DFT results

r²SCAN+rVV10 run on ordered Cd0.5Zn0.5Se (space group Cm), electron self-trapping (remark: no self-trapped carrier was found) finished: polaron self-trapping energy = 0.00 eV
r²SCAN run on strontium aluminum sulfide (SrAl2S4) (space group Fddd), small hole polaron finished: polaron self-trapping energy = 0.33 eV, level position above the VBM = 1.37 eV, lattice distortion energy = 1.04 eV
r²SCAN+rVV10 run on AsO2 (space group Pnma), small hole polaron finished: polaron self-trapping energy = 0.98 eV, level position above the VBM = 2.67 eV, lattice distortion energy = 1.69 eV, hopping activation energy Ea = 0.18 eV
r²SCAN run on AuI4NaO12 (space group P1), small hole polaron finished: polaron self-trapping energy = 0.58 eV, level position above the VBM = 1.83 eV, lattice distortion energy = 1.25 eV
r²SCAN run on monoclinic RbTaO3 (space group C2/m), self-trapped hole finished: polaron self-trapping energy = 0.85 eV, level position above the VBM = 2.12 eV, lattice distortion energy = 1.27 eV, hopping activation energy Ea = 0.43 eV
r²SCAN run on scheelite-type AsLaO4, electron self-trapping finished: polaron self-trapping energy = 1.19 eV, level depth from the CBM (E_CBM − E) = 3.41 eV, lattice distortion energy = 2.22 eV, hopping activation energy Ea = 0.74 eV
r²SCAN run on Ba2O8Si3 (space group P21/c), electron self-trapping (remark: no self-trapped carrier was found) finished: polaron self-trapping energy = 0.00 eV
r²SCAN run on strontium niobium nitride (Sr2NbN3) (space group C2/c), small hole polaron finished: polaron self-trapping energy = 0.11 eV, level position above the VBM = 0.53 eV, lattice distortion energy = 0.42 eV
r²SCAN run on Cu2MgSiSe2S2 (space group Fmm2), self-trapped electron (remark: no self-trapped carrier was found) finished: polaron self-trapping energy = 0.00 eV
r²SCAN run on TlAlSiO4 (space group Pnma), self-trapped electron finished: polaron self-trapping energy = 0.11 eV, level depth from the CBM (E_CBM − E) = 1.08 eV, lattice distortion energy = 0.97 eV, hopping activation energy Ea = 0.03 eV
r²SCAN run on zinc phosphide (Zn7P10) (space group Fdd2), small hole polaron (remark: no self-trapped carrier was found) finished: polaron self-trapping energy = 0.00 eV
r²SCAN+rVV10 run on K4Ru2OCl10 (space group I4/mmm), self-trapped electron finished: polaron self-trapping energy = 0.37 eV, level depth from the CBM (E_CBM − E) = 0.79 eV, lattice distortion energy = 0.42 eV
r²SCAN+rVV10 run on magnesium mercury tin phosphide (MgHgSn2P4) (space group I-4), small hole polaron (remark: no self-trapped carrier was found) finished: polaron self-trapping energy = 0.00 eV
r²SCAN+rVV10 run on BiITe (space group P21/m), small hole polaron (remark: no self-trapped carrier was found) finished: polaron self-trapping energy = 0.00 eV
r²SCAN run on LiGeSe2 (space group P-1), self-trapped hole finished: polaron self-trapping energy = 0.41 eV, level position above the VBM = 1.37 eV, lattice distortion energy = 0.96 eV
r²SCAN run on GeO3Sr (space group P-1), small hole polaron finished: polaron self-trapping energy = 0.95 eV, level position above the VBM = 2.22 eV, lattice distortion energy = 1.27 eV
r²SCAN run on calcium palladium oxide (Ca2PdO4) (space group Pbam), electron self-trapping finished: polaron self-trapping energy = 0.42 eV, level depth from the CBM (E_CBM − E) = 1.13 eV, lattice distortion energy = 0.71 eV, hopping activation energy Ea = 0.15 eV
r²SCAN run on MgTa2O6 (space group P42/mnm), self-trapped hole finished: polaron self-trapping energy = 0.43 eV, level position above the VBM = 1.83 eV, lattice distortion energy = 1.40 eV, hopping activation energy Ea = 0.21 eV
r²SCAN run on wurtzite BP, electron self-trapping (remark: no self-trapped carrier was found) finished: polaron self-trapping energy = 0.00 eV
r²SCAN run on GaO6SbSr2 (space group I4/m), small hole polaron finished: polaron self-trapping energy = 0.35 eV, level position above the VBM = 1.30 eV, lattice distortion energy = 0.95 eV
r²SCAN run on kesterite Cu2ZnSnSe4 (space group I-4), self-trapped hole (remark: no self-trapped carrier was found) finished: polaron self-trapping energy = 0.00 eV
r²SCAN run on MgCuP (space group Pnma), self-trapped electron (remark: no self-trapped carrier was found) finished: polaron self-trapping energy = 0.00 eV
r²SCAN run on CaGe2O5 (space group P-1), small hole polaron finished: polaron self-trapping energy = 0.87 eV, level position above the VBM = 2.08 eV, lattice distortion energy = 1.21 eV, hopping activation energy Ea = 0.36 eV
r²SCAN+rVV10 run on P2SbSe6Tl (space group P21), electron self-trapping finished: polaron self-trapping energy = 0.22 eV, level depth from the CBM (E_CBM − E) = 0.89 eV, lattice distortion energy = 0.67 eV